Calculations on Co2GeO4 in #166 with r2SCAN+U yield a mean Bader basin volume (Co) of 8.6 Å³, a mean Bader basin volume (Ge) of 7.9 Å³ and a mean Bader basin volume (O) of 11.8 Å³. With r2SCAN, we obtain for Mg2(AsO4)F in #9 a strongest Raman line of 880 cm-1, a strongest Raman line percent of area of 16, a strongest Raman line efficiency of 29 ×10⁻⁹ per cm per sr, a total Raman efficiency of 180 ×10⁻⁹ per cm per sr and a mean electronic permittivity of 2.65.